With r2SCAN+rVV10, we obtain for TiP2S8Cl2 (P21/c) an energy above the ground-state hull of 0.0 meV per atom, a cohesive energy of 3.69 eV per atom and a ρ of 2.27 g/cm3.

Calculations on NH4NaMnP2O7·3H2O (Cc, no. 9) with r2SCAN+U shifted to the HSE06 gap yield a refractive index extrapolated to infinite wavelength of 1.56, an optical dielectric constant of 2.45, a 589 nm refractive index of 1.58, a birefringence in the long-wavelength limit of 0.009, a birefringence at a wavelength of 589 nm of 0.009 and an Abbe number of 74.

Calculations on Tl4Si5O12 (C2/c, no. 15) with r2SCAN shifted to the HSE06 gap yield a RI at 589 nm (vibration direction 19° from a) of 1.86, an index of refraction for b-polarized light (589 nm) of 1.88 and a 589 nm refractive index for polarization 24° off the c-axis of 1.89.

With r2SCAN meta-GGA, we obtain for In2UO6 (P321, no. 150) a self-trapping energy of the electron polaron of 0.63 eV and an energy of the self-trapped electron level below the conduction band edge of 1.30 eV.

With r2SCAN+rVV10, we obtain for hole self-trapping in WOF4 (I4, no. 79) a trapping energy E_trap of 1.14 eV, an Et − Ev of 3.24 eV, a structural distortion energy ΔE_dist of 2.10 eV and a hopping activation energy Ea of 0.67 eV.

With revTPSS, we obtain for a (11-20)-oriented surface of Pb4SnSSe4 (R3m, no. 160) (8.5 Å film) a surface ionization potential of 4.49 eV.

With r2SCAN with HSE06 band edges, we obtain for terbium incorporated on the neodymium sublattice in NdCuS2 (P21/c, no. 14) (in the growth that favours it most) a defect formation energy at mid-gap of 0.06 eV.

Calculations on Hf8Co3Cu (C222, no. 21) with r2SCAN meta-GGA yield a net spin moment with SOC of 1.01 μB per formula unit.